Computed values

Q: What does DFT-r2SCAN give for BaOsO3 (Pm-3m)?
A: The bare Drude plasma energy is 3.03 eV, the energy of the lowest plasmon mode is 1.58 eV, the energy width of the transparent range above the plasmon is 1.79 eV, the opaque-surface solar absorptance α_sol is 57 %, the fraction of daylight transmitted by a 10-nm-thick film is 93 % and the average interband dielectric loss factor ε″ over the 800–2500 nm band is 14.

Q: What does DFT-r2SCAN give for Sc3As2 (Pnma, #62)?
A: The bare Drude plasma energy is 1.91 eV, the unscreened plasma energy (minimum over polarisation directions) is 1.53 eV, the energy of the lowest plasmon mode is 16.65 eV, the opaque-surface solar absorptance α_sol is 60 %, the fraction of daylight transmitted by a 10-nm-thick film is 42 % and the spectral width of the hyperbolic regime is 0.00 eV.

Task: estimate the DFT-r2SCAN result for LuPd2Sn (Fm-3m).
Answer: bare Drude plasma energy 4.89 eV, energy of the lowest plasmon mode 13.11 eV, −Re(ε)/Im(ε) at a wavelength of 633 nm 0.46, opaque-surface solar absorptance α_sol 43 %, fraction of daylight transmitted by a 10-nm-thick film 34 % and average interband dielectric loss factor ε″ over the 800–2500 nm band 23

Task: estimate the DFT-r2SCAN result for TiFeCuSn (F-43m, #216).
Answer: bare Drude plasma energy 3.64 eV, energy of the lowest plasmon mode 15.58 eV, opaque-surface solar absorptance α_sol 50 %, fraction of daylight transmitted by a 10-nm-thick film 26 % and average interband dielectric loss factor ε″ over the 800–2500 nm band 25

Q: What does DFT-r2SCAN give for UCo3B2 (P6/mmm, #191)?
A: The bare Drude plasma energy is 3.68 eV, the unscreened plasma energy (minimum over polarisation directions) is 2.32 eV, the energy of the lowest plasmon mode is 14.74 eV, the opaque-surface solar absorptance α_sol is 40 %, the fraction of daylight transmitted by a 10-nm-thick film is 17 % and the spectral width of the hyperbolic regime is 0.00 eV.

Task: estimate the DFT-r2SCAN result for CaLaCuSi3 (Fmmm, #69).
Answer: bare Drude plasma energy 2.79 eV, unscreened plasma energy (minimum over polarisation directions) 2.12 eV, energy of the lowest plasmon mode 14.01 eV, opaque-surface solar absorptance α_sol 55 %, fraction of daylight transmitted by a 10-nm-thick film 28 % and spectral width of the hyperbolic regime 0.00 eV

Q: What does DFT-r2SCAN give for Zr6RuSe2 (P-62m)?
A: The bare Drude plasma energy is 3.51 eV, the unscreened plasma energy (minimum over polarisation directions) is 2.30 eV, the energy of the lowest plasmon mode is 19.02 eV, the −Re(ε)/Im(ε) at a wavelength of 633 nm is 0.15, the opaque-surface solar absorptance α_sol is 39 % and the fraction of daylight transmitted by a 10-nm-thick film is 20 %.

Q: What does DFT-r2SCAN give for LaYSi3 (Cmcm, #63)?
A: The bare Drude plasma energy is 3.26 eV, the unscreened plasma energy (minimum over polarisation directions) is 2.55 eV, the energy of the lowest plasmon mode is 14.51 eV, the −Re(ε)/Im(ε) at a wavelength of 633 nm is 0.19, the opaque-surface solar absorptance α_sol is 43 % and the fraction of daylight transmitted by a 10-nm-thick film is 30 %.

Q: What does DFT-r2SCAN give for Ba4Pt (Pm-3m, #221)?
A: The bare Drude plasma energy is 2.56 eV, the energy of the lowest plasmon mode is 6.20 eV, the −Re(ε)/Im(ε) at a wavelength of 633 nm is 0.53, the opaque-surface solar absorptance α_sol is 49 %, the fraction of daylight transmitted by a 10-nm-thick film is 51 % and the average interband dielectric loss factor ε″ over the 800–2500 nm band is 21.

Task: estimate the DFT-r2SCAN result for YCuAg2 (Cmcm).
Answer: bare Drude plasma energy 4.75 eV, unscreened plasma energy (minimum over polarisation directions) 3.29 eV, energy of the lowest plasmon mode 10.19 eV, −Re(ε)/Im(ε) at a wavelength of 633 nm 0.51, opaque-surface solar absorptance α_sol 37 % and fraction of daylight transmitted by a 10-nm-thick film 34 %

Task: estimate the DFT-r2SCAN result for Fe2Co (I4/mmm, #139).
Answer: bare Drude plasma energy 6.81 eV, unscreened plasma energy (minimum over polarisation directions) 6.67 eV, energy of the lowest plasmon mode 6.92 eV, −Re(ε)/Im(ε) at a wavelength of 633 nm 0.10, opaque-surface solar absorptance α_sol 37 % and fraction of daylight transmitted by a 10-nm-thick film 26 %

Q: What does DFT-r2SCAN give for Au4GaBi2Sb (P2/m)?
A: The bare Drude plasma energy is 7.34 eV, the unscreened plasma energy (minimum over polarisation directions) is 6.85 eV, the energy of the lowest plasmon mode is 9.88 eV, the −Re(ε)/Im(ε) at a wavelength of 633 nm is 1.2, the opaque-surface solar absorptance α_sol is 17 % and the fraction of daylight transmitted by a 10-nm-thick film is 16 %.

Task: estimate the DFT-r2SCAN result for RuPdAl2 (P4/mmm, #123).
Answer: bare Drude plasma energy 5.34 eV, unscreened plasma energy (minimum over polarisation directions) 4.41 eV, energy of the lowest plasmon mode 20.46 eV, −Re(ε)/Im(ε) at a wavelength of 633 nm 0.03, opaque-surface solar absorptance α_sol 47 % and fraction of daylight transmitted by a 10-nm-thick film 33 %

Q: What does DFT-r2SCAN give for AgGa (R-3m, #166)?
A: The bare Drude plasma energy is 8.21 eV, the unscreened plasma energy (minimum over polarisation directions) is 7.67 eV, the energy of the lowest plasmon mode is 10.77 eV, the −Re(ε)/Im(ε) at a wavelength of 633 nm is 1.3, the opaque-surface solar absorptance α_sol is 18 % and the fraction of daylight transmitted by a 10-nm-thick film is 18 %.

Q: What does DFT-r2SCAN give for SrCu3Ge2 (C2/m)?
A: The bare Drude plasma energy is 4.41 eV, the unscreened plasma energy (minimum over polarisation directions) is 3.03 eV, the energy of the lowest plasmon mode is 14.29 eV, the −Re(ε)/Im(ε) at a wavelength of 633 nm is 0.25, the opaque-surface solar absorptance α_sol is 42 % and the fraction of daylight transmitted by a 10-nm-thick film is 35 %.

Q: What does r2SCAN+rVV10 give for La8P3S5 (R-3m, #166)?
A: The bare Drude plasma energy is 4.46 eV, the unscreened plasma energy (minimum over polarisation directions) is 4.40 eV, the energy of the lowest plasmon mode is 1.75 eV, the energy width of the transparent range above the plasmon is 0.38 eV, the opaque-surface solar absorptance α_sol is 50 % and the fraction of daylight transmitted by a 10-nm-thick film is 80 %.

Task: estimate the r2SCAN+rVV10 result for La6In2ON (Fm-3m, #225).
Answer: bare Drude plasma energy 3.15 eV, energy of the lowest plasmon mode 9.01 eV, −Re(ε)/Im(ε) at a wavelength of 633 nm 0.38, opaque-surface solar absorptance α_sol 44 %, fraction of daylight transmitted by a 10-nm-thick film 30 % and average interband dielectric loss factor ε″ over the 800–2500 nm band 25

Q: What does DFT-r2SCAN give for CaMgAgIn (F-43m, #216)?
A: The bare Drude plasma energy is 5.65 eV, the energy of the lowest plasmon mode is 10.87 eV, the −Re(ε)/Im(ε) at a wavelength of 633 nm is 0.82, the opaque-surface solar absorptance α_sol is 29 %, the fraction of daylight transmitted by a 10-nm-thick film is 32 % and the average interband dielectric loss factor ε″ over the 800–2500 nm band is 36.

Task: estimate the DFT-r2SCAN result for SrPd4Pt2 (I4/mmm, #139).
Answer: bare Drude plasma energy 4.76 eV, unscreened plasma energy (minimum over polarisation directions) 4.33 eV, −Re(ε)/Im(ε) at a wavelength of 633 nm 0.34, opaque-surface solar absorptance α_sol 37 %, fraction of daylight transmitted by a 10-nm-thick film 29 % and spectral width of the hyperbolic regime 0.00 eV

Task: estimate the DFT-r2SCAN result for Sc4GeTe3 (I4/mmm, #139).
Answer: bare Drude plasma energy 3.58 eV, unscreened plasma energy (minimum over polarisation directions) 2.48 eV, energy of the lowest plasmon mode 16.80 eV, opaque-surface solar absorptance α_sol 60 %, fraction of daylight transmitted by a 10-nm-thick film 41 % and spectral width of the hyperbolic regime 0.00 eV

Task: estimate the DFT-r2SCAN result for Y4InSn3 (Pmm2, #25).
Answer: bare Drude plasma energy 3.29 eV, unscreened plasma energy (minimum over polarisation directions) 2.07 eV, energy of the lowest plasmon mode 13.32 eV, opaque-surface solar absorptance α_sol 53 %, fraction of daylight transmitted by a 10-nm-thick film 31 % and spectral width of the hyperbolic regime 0.00 eV

Task: estimate the DFT-r2SCAN result for Y2IrPdC (P4/mmm, #123).
Answer: bare Drude plasma energy 4.80 eV, unscreened plasma energy (minimum over polarisation directions) 3.67 eV, energy of the lowest plasmon mode 7.97 eV, −Re(ε)/Im(ε) at a wavelength of 633 nm 0.04, opaque-surface solar absorptance α_sol 47 % and fraction of daylight transmitted by a 10-nm-thick film 37 %

Task: estimate the DFT-r2SCAN result for AgZn2 (Cm).
Answer: bare Drude plasma energy 8.45 eV, unscreened plasma energy (minimum over polarisation directions) 7.97 eV, energy of the lowest plasmon mode 9.77 eV, −Re(ε)/Im(ε) at a wavelength of 633 nm 0.44, opaque-surface solar absorptance α_sol 21 % and fraction of daylight transmitted by a 10-nm-thick film 19 %

Q: What does DFT-r2SCAN give for WPt8Zn2 (C2/m, #12)?
A: The bare Drude plasma energy is 2.78 eV, the unscreened plasma energy (minimum over polarisation directions) is 2.38 eV, the opaque-surface solar absorptance α_sol is 35 %, the fraction of daylight transmitted by a 10-nm-thick film is 11 %, the spectral width of the hyperbolic regime is 0.00 eV and the average interband dielectric loss factor ε″ over the 800–2500 nm band is 52.

Q: What does DFT-r2SCAN give for Pd7InBi2As2 (C2/m, #12)?
A: The bare Drude plasma energy is 4.15 eV, the unscreened plasma energy (minimum over polarisation directions) is 2.43 eV, the energy of the lowest plasmon mode is 13.72 eV, the −Re(ε)/Im(ε) at a wavelength of 633 nm is 0.62, the opaque-surface solar absorptance α_sol is 32 % and the fraction of daylight transmitted by a 10-nm-thick film is 22 %.

Q: What does DFT-r2SCAN give for TiTa2Nb (P4/mmm, #123)?
A: The bare Drude plasma energy is 5.95 eV, the unscreened plasma energy (minimum over polarisation directions) is 5.53 eV, the energy of the lowest plasmon mode is 13.62 eV, the −Re(ε)/Im(ε) at a wavelength of 633 nm is 0.71, the opaque-surface solar absorptance α_sol is 32 % and the fraction of daylight transmitted by a 10-nm-thick film is 41 %.

Q: What does DFT-r2SCAN give for UOs3B2 (P6/mmm, #191)?
A: The bare Drude plasma energy is 3.07 eV, the unscreened plasma energy (minimum over polarisation directions) is 2.88 eV, the energy of the lowest plasmon mode is 18.16 eV, the opaque-surface solar absorptance α_sol is 43 %, the fraction of daylight transmitted by a 10-nm-thick film is 18 % and the spectral width of the hyperbolic regime is 0.00 eV.

Task: estimate the DFT-r2SCAN result for LaPdAu4 (F-43m, #216).
Answer: bare Drude plasma energy 4.33 eV, energy of the lowest plasmon mode 9.72 eV, −Re(ε)/Im(ε) at a wavelength of 633 nm 0.28, opaque-surface solar absorptance α_sol 41 %, fraction of daylight transmitted by a 10-nm-thick film 29 % and average interband dielectric loss factor ε″ over the 800–2500 nm band 32

Task: estimate the DFT-r2SCAN result for CaLa2InC (P4/mmm).
Answer: bare Drude plasma energy 3.19 eV, unscreened plasma energy (minimum over polarisation directions) 3.06 eV, energy of the lowest plasmon mode 11.52 eV, opaque-surface solar absorptance α_sol 52 %, fraction of daylight transmitted by a 10-nm-thick film 29 % and spectral width of the hyperbolic regime 0.00 eV

Task: estimate the DFT-r2SCAN result for ScPt2Zn (I4/mmm, #139).
Answer: bare Drude plasma energy 5.50 eV, unscreened plasma energy (minimum over polarisation directions) 3.65 eV, energy of the lowest plasmon mode 13.02 eV, −Re(ε)/Im(ε) at a wavelength of 633 nm 0.11, opaque-surface solar absorptance α_sol 40 % and fraction of daylight transmitted by a 10-nm-thick film 24 %

Task: estimate the DFT-r2SCAN result for YPdAsO (P4/nmm, #129).
Answer: bare Drude plasma energy 4.03 eV, unscreened plasma energy (minimum over polarisation directions) 0.62 eV, energy of the lowest plasmon mode 1.82 eV, energy width of the transparent range above the plasmon 0.31 eV, opaque-surface solar absorptance α_sol 54 % and fraction of daylight transmitted by a 10-nm-thick film 63 %

Task: estimate the DFT-r2SCAN result for Y4ScZn5 (P4/mmm, #123).
Answer: bare Drude plasma energy 3.86 eV, unscreened plasma energy (minimum over polarisation directions) 3.08 eV, energy of the lowest plasmon mode 12.85 eV, opaque-surface solar absorptance α_sol 48 %, fraction of daylight transmitted by a 10-nm-thick film 27 % and spectral width of the hyperbolic regime 0.00 eV